Calculated properties

According to PBEsol+DMFT, Mg₂Ti₄CN [#164] has an electronic specific heat coefficient of 16.576 mJ/(mol K²). According to PBEsol+DMFT, PdPtS4 [Fdd2] has an electronic specific heat coefficient of 8.076 mJ/(mol K²). According to PBEsol+DMFT, the Mn-Co compound MnCo₃ [#194] (biaxially strained by +2% in the (0001) plane) has an electronic specific heat coefficient of 35.844 mJ/(mol K²). At the PBEsol+DMFT level, the Co-In compound Co₂In [#194] shows an electronic specific heat coefficient of 162.15 mJ/(mol K²). At the PBEsol+DMFT level, WNbS2Se2 [P-6m2] shows an electronic specific heat coefficient of 8.184 mJ/(mol K²). According to PBEsol+DMFT, the titanium tantalum germanide Ti₂TaGe [#225] has an electronic specific heat coefficient of 7.888 mJ/(mol K²). At the PBEsol+DMFT level, NiAl2Se4 [C2/m] (on the lattice of NiCo2Se4) shows an electronic specific heat coefficient of 9.898 mJ/(mol K²). At the PBEsol+DMFT level, the iron hafnium silicide Fe₄HfSi₃ [#123] (biaxially strained by -3% in the (001) plane) shows an electronic specific heat coefficient of 9.624 mJ/(mol K²). At the PBEsol+DMFT level, the nickel copper oxide NiCuO₆ [#148] (constrained to the NiCuF₆ lattice) shows an electronic specific heat coefficient of 17.960 mJ/(mol K²). According to PBEsol+DMFT, a (112̄0) slab of Co-Cu-Al compound CoCuAl₃ [#160] (4.1-Å-thick slab) has an electronic specific heat coefficient of 54.85 mJ/(mol K²). According to PBEsol+DMFT, MoTiSi3C5 [P3m1] has an electronic specific heat coefficient of 7.03 mJ/(mol K²). According to PBEsol+DMFT, the titanium tin platinum telluride TiSnPtTe₆ [#8] (biaxially strained by -3.6% in the (010) plane) has an electronic specific heat coefficient of 1.917 mJ/(mol K²). At the PBEsol+DMFT level, Ti₂Mn₂Co₂AlGe [#115] shows an electronic specific heat coefficient of 48.968 mJ/(mol K²). According to PBEsol+DMFT, the zinc copper sulfide Zn₃CuS₄ [#215] (uniaxial strain ε = +1% along [111]) has an electronic specific heat coefficient of 7.384 mJ/(mol K²). According to PBEsol+DMFT, Ru2Cu3 [I4/mmm] has an electronic specific heat coefficient of 16.100 mJ/(mol K²). According to PBEsol+DMFT, NiPtCuAl3 [Pmm2] has an electronic specific heat coefficient of 8.652 mJ/(mol K²).